Calculated properties

Mo$_4$Rh$_2$CoNi (space group P2$_1$/m, #11), 2 + 2 superlattice by DFT (PBEsol) → volume 13.5 Å³ per atom
Cs2Au2Cd3 (space group C2/m) by r2SCAN meta-GGA → states at the Fermi level 0.33 per eV per atom